Calculated properties

r²SCAN predicts that hexagonal GaP has a conventional cell volume (Z = 2) of 81.02 Å³.
HSE predicts that Ni₂AuCuSn₄ (P3̄m1) has a conventional cell volume (8 atoms) of 148.8 Å³ and a volume per atom of 18.60 Å³.
GGA-PBEsol gives MgZn₂SSe₂ (Imm2) a conventional cell volume (12 atoms) of 269.1 Å³ and a volume per atom of 22.43 Å³.
PET-OMat-S (machine-learned potential) predicts that Hf2CN (P4/mmm) has a conventional cell volume of 48.38 Å³ and a number of formula units Z of 1.